{"formula": "ZrNi4Zn", "sg": "F-43m", "xc": "r2SCAN", "largest phonon frequency in the Brillouin zone [cm^-1]": 386, "mean phonon frequency [cm^-1]": 186, "Debye temperature from the first moment of the phonon density of states [K]": 357, "maximum phonon gap [cm^-1]": 26, "energy of zero-point lattice vibrations [meV atom⁻¹]": 34.6, "heat capacity per unit mass at constant volume and 298 K [J/g·K]": 0.354}
{"formula": "ordered Mg0.8Cd0.2S", "sg": "I-4m2", "xc": "r2SCAN", "largest phonon frequency in the Brillouin zone [cm^-1]": 422, "highest zone-centre LO frequency [cm^-1]": 422, "mean phonon frequency [cm^-1]": 233, "Debye temperature from the first moment of the phonon density of states [K]": 448, "maximum phonon gap [cm^-1]": 23, "energy of zero-point lattice vibrations [meV atom⁻¹]": 43.4}
{"formula": "Ca2MnTiO6", "sg": "P2_1/c", "xc": "r2SCAN+U", "largest phonon frequency in the Brillouin zone [cm^-1]": 803, "mean phonon frequency [cm^-1]": 363, "Debye temperature from the first moment of the phonon density of states [K]": 695, "maximum phonon gap [cm^-1]": 156, "energy of zero-point lattice vibrations [meV atom⁻¹]": 67.4, "heat capacity per unit mass at constant volume and 298 K [J/g·K]": 0.685}
{"formula": "ZnInAlS4", "sg": "I-4", "xc": "r2SCAN", "largest phonon frequency in the Brillouin zone [cm^-1]": 475, "highest zone-centre LO frequency [cm^-1]": 475, "mean phonon frequency [cm^-1]": 234, "Debye temperature from the first moment of the phonon density of states [K]": 449, "maximum phonon gap [cm^-1]": 46, "energy of zero-point lattice vibrations [meV atom⁻¹]": 43.5}
{"formula": "LiCrS2", "sg": "P-3m1", "xc": "r2SCAN", "largest phonon frequency in the Brillouin zone [cm^-1]": 437, "mean phonon frequency [cm^-1]": 254, "Debye temperature from the first moment of the phonon density of states [K]": 487, "maximum phonon gap [cm^-1]": 0, "energy of zero-point lattice vibrations [meV atom⁻¹]": 47.2, "heat capacity per unit mass at constant volume and 298 K [J/g·K]": 0.711}
{"formula": "CsKNa2Li12Si4O16", "sg": "I4/m", "xc": "r2SCAN", "largest phonon frequency in the Brillouin zone [cm^-1]": 1009, "highest zone-centre LO frequency [cm^-1]": 1009, "mean phonon frequency [cm^-1]": 422, "Debye temperature from the first moment of the phonon density of states [K]": 809, "maximum phonon gap [cm^-1]": 202, "energy of zero-point lattice vibrations [meV atom⁻¹]": 78.4}
{"formula": "Sr2CdAs2", "sg": "Cmc2_1", "xc": "r2SCAN+rVV10", "largest phonon frequency in the Brillouin zone [cm^-1]": 213, "highest zone-centre LO frequency [cm^-1]": 213, "mean phonon frequency [cm^-1]": 121, "Debye temperature from the first moment of the phonon density of states [K]": 232, "maximum phonon gap [cm^-1]": 0, "energy of zero-point lattice vibrations [meV atom⁻¹]": 22.5}
{"formula": "Cr3Sn2Se8", "sg": "C2/m", "xc": "r2SCAN", "remark": "may be too low, without LO-TO splitting", "largest phonon frequency in the Brillouin zone [cm^-1]": 278}
{"formula": "Li3GaSiO5", "sg": "Pna21", "xc": "r2SCAN", "largest phonon frequency in the Brillouin zone [cm^-1]": 1080, "highest zone-centre LO frequency [cm^-1]": 1080, "mean phonon frequency [cm^-1]": 456, "Debye temperature from the first moment of the phonon density of states [K]": 874, "maximum phonon gap [cm^-1]": 47, "energy of zero-point lattice vibrations [meV atom⁻¹]": 84.7}
{"formula": "NaGaGe2O6", "sg": "C2/c", "xc": "r2SCAN", "largest phonon frequency in the Brillouin zone [cm^-1]": 951, "highest zone-centre LO frequency [cm^-1]": 951, "mean phonon frequency [cm^-1]": 390, "Debye temperature from the first moment of the phonon density of states [K]": 748, "maximum phonon gap [cm^-1]": 133, "energy of zero-point lattice vibrations [meV atom⁻¹]": 72.5}
{"formula": "ErVO4", "sg": "I41/amd", "xc": "r2SCAN", "largest phonon frequency in the Brillouin zone [cm^-1]": 979, "highest zone-centre LO frequency [cm^-1]": 974, "mean phonon frequency [cm^-1]": 387, "Debye temperature from the first moment of the phonon density of states [K]": 743, "maximum phonon gap [cm^-1]": 267, "energy of zero-point lattice vibrations [meV atom⁻¹]": 72.1}
{"formula": "SrAc2H4S2", "sg": "I4/mmm", "xc": "r2SCAN", "largest phonon frequency in the Brillouin zone [cm^-1]": 1039, "mean phonon frequency [cm^-1]": 438, "Debye temperature from the first moment of the phonon density of states [K]": 840, "maximum phonon gap [cm^-1]": 213, "energy of zero-point lattice vibrations [meV atom⁻¹]": 81.4, "heat capacity per unit mass at constant volume and 298 K [J/g·K]": 0.250}
{"formula": "BaSrZn2O2Se2", "sg": "P3m1", "xc": "r2SCAN", "largest phonon frequency in the Brillouin zone [cm^-1]": 600, "highest zone-centre LO frequency [cm^-1]": 600, "mean phonon frequency [cm^-1]": 193, "Debye temperature from the first moment of the phonon density of states [K]": 370, "maximum phonon gap [cm^-1]": 124, "energy of zero-point lattice vibrations [meV atom⁻¹]": 35.8}
{"formula": "Zn2InCr3S8", "sg": "R-3m", "xc": "r2SCAN", "largest phonon frequency in the Brillouin zone [cm^-1]": 386, "highest zone-centre LO frequency [cm^-1]": 382, "mean phonon frequency [cm^-1]": 234, "Debye temperature from the first moment of the phonon density of states [K]": 450, "maximum phonon gap [cm^-1]": 0, "energy of zero-point lattice vibrations [meV atom⁻¹]": 43.6}
{"formula": "AgCd2InS4", "sg": "I-42m", "xc": "r2SCAN+rVV10", "largest phonon frequency in the Brillouin zone [cm^-1]": 337, "highest zone-centre LO frequency [cm^-1]": 337, "mean phonon frequency [cm^-1]": 175, "Debye temperature from the first moment of the phonon density of states [K]": 336, "maximum phonon gap [cm^-1]": 70, "energy of zero-point lattice vibrations [meV atom⁻¹]": 32.5}
{"formula": "AgAlP2S6", "sg": "Fdd2", "xc": "r2SCAN", "largest phonon frequency in the Brillouin zone [cm^-1]": 617, "mean phonon frequency [cm^-1]": 263, "Debye temperature from the first moment of the phonon density of states [K]": 505, "maximum phonon gap [cm^-1]": 90, "energy of zero-point lattice vibrations [meV atom⁻¹]": 49.0, "heat capacity per unit mass at constant volume and 298 K [J/g·K]": 0.543}
{"formula": "RbNa2Au3As2", "sg": "R-3m", "xc": "r2SCAN+rVV10", "largest phonon frequency in the Brillouin zone [cm^-1]": 246, "highest zone-centre LO frequency [cm^-1]": 246, "mean phonon frequency [cm^-1]": 107, "Debye temperature from the first moment of the phonon density of states [K]": 205, "maximum phonon gap [cm^-1]": 35, "energy of zero-point lattice vibrations [meV atom⁻¹]": 19.8}
{"formula": "Cu2NiO2", "sg": "C2/c", "xc": "r2SCAN+U", "largest phonon frequency in the Brillouin zone [cm^-1]": 679, "highest zone-centre LO frequency [cm^-1]": 674, "mean phonon frequency [cm^-1]": 297, "Debye temperature from the first moment of the phonon density of states [K]": 570, "maximum phonon gap [cm^-1]": 33, "energy of zero-point lattice vibrations [meV atom⁻¹]": 55.2}
{"formula": "Bi3TiNbO9", "sg": "P2_1", "xc": "r2SCAN", "largest phonon frequency in the Brillouin zone [cm^-1]": 829, "mean phonon frequency [cm^-1]": 311, "Debye temperature from the first moment of the phonon density of states [K]": 597, "maximum phonon gap [cm^-1]": 14, "energy of zero-point lattice vibrations [meV atom⁻¹]": 57.9, "heat capacity per unit mass at constant volume and 298 K [J/g·K]": 0.308}
{"formula": "CuInSiS4", "sg": "I-4", "xc": "r2SCAN", "largest phonon frequency in the Brillouin zone [cm^-1]": 543, "highest zone-centre LO frequency [cm^-1]": 543, "mean phonon frequency [cm^-1]": 241, "Debye temperature from the first moment of the phonon density of states [K]": 462, "maximum phonon gap [cm^-1]": 76, "energy of zero-point lattice vibrations [meV atom⁻¹]": 44.7}
{"formula": "rock-salt CaPo", "xc": "r2SCAN+rVV10", "largest phonon frequency in the Brillouin zone [cm^-1]": 213, "highest zone-centre LO frequency [cm^-1]": 199, "mean phonon frequency [cm^-1]": 109, "Debye temperature from the first moment of the phonon density of states [K]": 210, "maximum phonon gap [cm^-1]": 50, "energy of zero-point lattice vibrations [meV atom⁻¹]": 20.3}
{"formula": "Ca6Se5", "sg": "C2/m", "xc": "r2SCAN+rVV10", "largest phonon frequency in the Brillouin zone [cm^-1]": 256, "mean phonon frequency [cm^-1]": 151, "Debye temperature from the first moment of the phonon density of states [K]": 290, "maximum phonon gap [cm^-1]": 0, "energy of zero-point lattice vibrations [meV atom⁻¹]": 28.2, "heat capacity per unit mass at constant volume and 298 K [J/g·K]": 0.411}
{"formula": "K2Cu2ThS4", "sg": "C2/m", "xc": "r2SCAN", "largest phonon frequency in the Brillouin zone [cm^-1]": 312, "mean phonon frequency [cm^-1]": 159, "Debye temperature from the first moment of the phonon density of states [K]": 305, "maximum phonon gap [cm^-1]": 11, "energy of zero-point lattice vibrations [meV atom⁻¹]": 29.5, "heat capacity per unit mass at constant volume and 298 K [J/g·K]": 0.374}
{"formula": "AgAlTeS", "sg": "Cc", "xc": "r2SCAN+rVV10", "largest phonon frequency in the Brillouin zone [cm^-1]": 466, "highest zone-centre LO frequency [cm^-1]": 466, "mean phonon frequency [cm^-1]": 185, "Debye temperature from the first moment of the phonon density of states [K]": 356, "maximum phonon gap [cm^-1]": 44, "energy of zero-point lattice vibrations [meV atom⁻¹]": 34.5}